r²SCAN predicts that Na2CeS3 (space group No. 12) has a constant-volume heat capacity at 50 K of 39.0 J/(mol K), a constant-volume heat capacity at 100 K of 93.0 J/(mol K), a constant-volume heat capacity at 200 K of 130.8 J/(mol K), a constant-volume heat capacity at 298 K of 140.4 J/(mol K), a constant-volume heat capacity at 600 K of 147.6 J/(mol K) and a constant-volume heat capacity at 1000 K of 148.8 J/(mol K).
r²SCAN+U predicts that Ga2V2O7 (space group No. 15) has a constant-volume heat capacity at 50 K of 30 J/(mol K), a constant-volume heat capacity at 100 K of 80 J/(mol K), a constant-volume heat capacity at 200 K of 157 J/(mol K), a constant-volume heat capacity at 298 K of 202 J/(mol K), a constant-volume heat capacity at 600 K of 251 J/(mol K) and a constant-volume heat capacity at 1000 K of 265 J/(mol K).
r²SCAN gives SrAu3Ge (space group P4/nmm) a constant-volume heat capacity at 50 K of 74.5 J/(mol K), a constant-volume heat capacity at 100 K of 104.5 J/(mol K), a constant-volume heat capacity at 200 K of 118.5 J/(mol K), a constant-volume heat capacity at 298 K of 122.0 J/(mol K), a constant-volume heat capacity at 600 K of 124.0 J/(mol K) and a constant-volume heat capacity at 1000 K of 124.5 J/(mol K).
r²SCAN predicts that Ba2PN3 (space group No. 2) has a constant-volume heat capacity at 50 K of 34.2 J/(mol K), a constant-volume heat capacity at 100 K of 62.4 J/(mol K), a constant-volume heat capacity at 200 K of 93.0 J/(mol K), a constant-volume heat capacity at 298 K of 112.2 J/(mol K), a constant-volume heat capacity at 600 K of 136.2 J/(mol K) and a constant-volume heat capacity at 1000 K of 144.6 J/(mol K).
r²SCAN+rVV10 gives gallium dichloride (GaCl2) (space group No. 52) a constant-volume heat capacity at 50 K of 1.41 k_B per atom, a constant-volume heat capacity at 100 K of 2.09 k_B per atom, a constant-volume heat capacity at 200 K of 2.63 k_B per atom, a constant-volume heat capacity at 298 K of 2.81 k_B per atom, a constant-volume heat capacity at 600 K of 2.95 k_B per atom and a constant-volume heat capacity at 1000 K of 2.98 k_B per atom.
r²SCAN gives CaGa2O4 (space group Pna21) a constant-volume heat capacity at 50 K of 21.7 J/(mol K), a constant-volume heat capacity at 100 K of 58.8 J/(mol K), a constant-volume heat capacity at 200 K of 106.4 J/(mol K), a constant-volume heat capacity at 298 K of 132.3 J/(mol K), a constant-volume heat capacity at 600 K of 161.0 J/(mol K) and a constant-volume heat capacity at 1000 K of 169.4 J/(mol K).
r²SCAN+U gives LiCo2O4 (space group No. 10) a constant-volume heat capacity at 50 K of 8.4 J/(mol K), a constant-volume heat capacity at 100 K of 30.8 J/(mol K), a constant-volume heat capacity at 200 K of 85.4 J/(mol K), a constant-volume heat capacity at 298 K of 121.1 J/(mol K), a constant-volume heat capacity at 600 K of 158.2 J/(mol K) and a constant-volume heat capacity at 1000 K of 168.7 J/(mol K).
r²SCAN+rVV10 gives Cs2PdBi2 (space group Cmcm) a constant-volume heat capacity at 50 K of 89.0 J/(mol K), a constant-volume heat capacity at 100 K of 112.0 J/(mol K), a constant-volume heat capacity at 200 K of 121.0 J/(mol K), a constant-volume heat capacity at 298 K of 123.0 J/(mol K), a constant-volume heat capacity at 600 K of 124.5 J/(mol K) and a constant-volume heat capacity at 1000 K of 124.5 J/(mol K).
r²SCAN predicts that NbAu2 (space group No. 191) has a constant-volume heat capacity at 50 K of 30.0 J/(mol K), a constant-volume heat capacity at 100 K of 56.1 J/(mol K), a constant-volume heat capacity at 200 K of 69.3 J/(mol K), a constant-volume heat capacity at 298 K of 72.3 J/(mol K), a constant-volume heat capacity at 600 K of 74.1 J/(mol K) and a constant-volume heat capacity at 1000 K of 74.7 J/(mol K).
r²SCAN predicts that LaRhIrO6 (space group No. 163) has a constant-volume heat capacity at 50 K of 33.3 J/(mol K), a constant-volume heat capacity at 100 K of 72.0 J/(mol K), a constant-volume heat capacity at 200 K of 135.9 J/(mol K), a constant-volume heat capacity at 298 K of 172.8 J/(mol K), a constant-volume heat capacity at 600 K of 208.8 J/(mol K) and a constant-volume heat capacity at 1000 K of 218.7 J/(mol K).
r²SCAN+rVV10 predicts that Cs2PbCl6 (space group Fm-3m) has a constant-volume heat capacity at 50 K of 108.0 J/(mol K), a constant-volume heat capacity at 100 K of 168.3 J/(mol K), a constant-volume heat capacity at 200 K of 206.1 J/(mol K), a constant-volume heat capacity at 298 K of 215.1 J/(mol K), a constant-volume heat capacity at 600 K of 222.3 J/(mol K) and a constant-volume heat capacity at 1000 K of 223.2 J/(mol K).
r²SCAN gives 4M-yttrium fluoroselenide (YSeF) a constant-volume heat capacity at 50 K of 20.4 J/(mol K), a constant-volume heat capacity at 100 K of 44.4 J/(mol K), a constant-volume heat capacity at 200 K of 62.7 J/(mol K), a constant-volume heat capacity at 298 K of 68.7 J/(mol K), a constant-volume heat capacity at 600 K of 73.2 J/(mol K) and a constant-volume heat capacity at 1000 K of 74.1 J/(mol K).
r²SCAN gives Cd3BeO4 (space group No. 31) a constant-volume heat capacity at 50 K of 41.6 J/(mol K), a constant-volume heat capacity at 100 K of 73.6 J/(mol K), a constant-volume heat capacity at 200 K of 124.8 J/(mol K), a constant-volume heat capacity at 298 K of 155.2 J/(mol K), a constant-volume heat capacity at 600 K of 185.6 J/(mol K) and a constant-volume heat capacity at 1000 K of 194.4 J/(mol K).
r²SCAN gives BaPd2P2 (space group No. 123) a constant-volume heat capacity at 50 K of 48.5 J/(mol K), a constant-volume heat capacity at 100 K of 82.5 J/(mol K), a constant-volume heat capacity at 200 K of 109.5 J/(mol K), a constant-volume heat capacity at 298 K of 117.0 J/(mol K), a constant-volume heat capacity at 600 K of 122.5 J/(mol K) and a constant-volume heat capacity at 1000 K of 124.0 J/(mol K).
r²SCAN predicts that AgTaO2F2 (space group No. 11) has a constant-volume heat capacity at 50 K of 37.2 J/(mol K), a constant-volume heat capacity at 100 K of 70.8 J/(mol K), a constant-volume heat capacity at 200 K of 105.6 J/(mol K), a constant-volume heat capacity at 298 K of 122.4 J/(mol K), a constant-volume heat capacity at 600 K of 141.0 J/(mol K) and a constant-volume heat capacity at 1000 K of 146.4 J/(mol K).
r²SCAN+rVV10 gives In2Te2S (space group Imm2) a constant-volume heat capacity at 50 K of 59.0 J/(mol K), a constant-volume heat capacity at 100 K of 92.5 J/(mol K), a constant-volume heat capacity at 200 K of 113.5 J/(mol K), a constant-volume heat capacity at 298 K of 119.0 J/(mol K), a constant-volume heat capacity at 600 K of 123.5 J/(mol K) and a constant-volume heat capacity at 1000 K of 124.0 J/(mol K).